Simulation summary

DFT (PBEsol) predicts that AlBP2 [R3m] (at 4 GPa) (remark: without LO-TO splitting) has a highest zone-center phonon of 725 cm⁻¹.
MS1 predicts that triclinic SrSbVO5 [P-1, #2] has a theoretical band gap of 2.6 eV.
r2SCAN meta-GGA gives tetragonal Y3ScPt12 [P4/mmm, #123] a states at the Fermi level per eV per atom of its element (Y 4d) of 0.26, a states at the Fermi level per eV per atom of its element (Sc 3d) of 0.25 and a states at the Fermi level per eV per atom of its element (Pt 5d) of 0.75.
r2SCAN meta-GGA gives orthorhombic ZrWCr [Imma, #74] (remark: The state that began with all its spins parallel has lost its moments, and lies 49 meV per spin above this order in r2SCAN, which is far less than parallel spins do in the model. So its spins don't follow the model, and none of these values can be relied on) a mean field temperature of 808 K, a Curie Weiss temperature of -740 K, a magnon bandwidth of 226 meV, a fastest magnon speed of 84 km/s and a slowest magnon speed of 52 km/s.
r²SCAN+rVV10 predicts that monoclinic Ba2TiSe4 [P21/m, #11] has a hole mass (along b) of 0.47 m_e, a hole mass (at 15° from a) of 2.2 m_e and a hole mass (at 15° from the normal to the ab plane) of 9.8 m_e.
r2SCAN meta-GGA gives trigonal Zr3IrRhAuZn3 [P3, #143] a lattice constant a of 7.299 Å and a lattice constant c of 3.364 Å.
r2SCAN meta-GGA predicts that tetragonal Ti3NbZn2 [P4/mmm, #123] has a mean Bader charge (Ti) of 0.94 e, a mean Bader charge (Nb) of -0.72 e and a mean Bader charge (Zn) of -1.06 e.
PBE0 predicts that monoclinic Ti2ZrSnS8 [P2/m, #10] has a theoretical band gap of 1.6 eV.
AMSET without the carriers' screening of phonons (r²SCAN's bands fitted to HSE06's, with spin-orbit coupling) gives monoclinic AgAuSiSe3 [Cc, #9] (temperature: 600, bands: hse06, carriers: electrons, doping: 19) a Seebeck coefficient with 10¹⁹ electrons per cm³ at 600 K by AMSET of -410 μV/K, a peak power factor with electrons at 600 K by AMSET of 16.6 μW/(cm K²), a peak power factor with electrons at 600 K by AMSET along the best axis of 25.8 μW/(cm K²), a ratio of the best axis's peak power factor with electrons at 600 K by AMSET to the worst axis's at that doping of 2.2 and a peak figure of merit with electrons at 600 K for an assumed lattice of 0.70.
r2SCAN meta-GGA predicts that tetragonal VNi7Sb2As2 [I4/mmm, #139] has a site moments (V) of 0.60 μB.
HSE06 hybrid DFT gives a pair made of a strontium atom occupying a hafnium lattice site and a zirconium atom occupying a hafnium lattice site in baddeleyite-type HfO2 a binding energy (positive if they attract) (Sr_Hf(-1) + Zr_Hf(0) → Sr_Hf–Zr_Hf(-1)) of 0.05 eV and a binding energy (positive if they attract) (Sr_Hf(-2) + Zr_Hf(0) → Sr_Hf–Zr_Hf(-2)) of 0.05 eV.
r²SCAN+U+rVV10 predicts that tetragonal K2VCl4F [P4/mmm, #123] has a nearest neighbours (V–F) of 1.96 Å, a nearest neighbours (V–Cl) of 2.38 Å and a nearest neighbours (K–Cl) of 3.20 Å.
DFT (PBEsol) gives BeSiP2 [Pna21] (remark: doubtful) a static dielectric constant of 11.
r²SCAN+rVV10 predicts that amorphous Si76Zr24 oxynitride with 25% N (remark: a learned potential made the glass; this method failed its lab check; its conductivities tend to be low) has a Allen-Feldman thermal conductivity (600 K) of 1.00 W/(m K).
r2SCAN meta-GGA gives trigonal PbAs2O6 [P-31m, #162] (at 600 K) a lattice thermal conductivity within one 100 nm grain (a) of 4.6 W/(m K), a lattice thermal conductivity within one 100 nm grain (b) of 4.6 W/(m K) and a lattice thermal conductivity within one 100 nm grain (c) of 1.4 W/(m K).
r2SCAN meta-GGA predicts that monoclinic K2ThMo3O12 [C2/c, #15] has an electron effective mass of 6.50 electron masses.